At the LAK level, As1 Br1 Hg3 S4 (space group No. 186) shows a volume of 27.4 Å³ per atom. According to hybrid DFT (HSE06), Ca1 O6 V4 (space group No. 11) has a theoretical band gap of 0.50 eV. According to r²SCAN+rVV10, La6SiAs2Se3 (space group C2/m) has a shear modulus of 40.9 GPa, a Young's modulus of 103 GPa, a Poisson ratio of 0.26, a density of 5.95 g/cm³, a hydrostatic bulk modulus of 70.7 GPa and a universal anisotropy index of 1.3. According to DFT-PBEsol, Zr4InSiN2 (space group P-6m2) (remark: without LO-TO splitting) has a top optical phonon of 527 cm⁻¹.